Crystal & Space group & Case & Method & Result \\
\hline
MgZnSbN$_3$ & Cm & superlattice period 2 + 2 & HSE06 & average distance d$_{avg}$ from Zn to the 4 nearest atoms 2.075 angstrom; average distance d$_{avg}$ from Mg to the 4 nearest atoms 2.083 angstrom \\
Re$_2$GaC & R3m & - & optPBE-vdW & wavenumber of the lowest-lying optical phonon at the Brillouin zone centre (negative if imaginary) -48.26 cm⁻¹ \\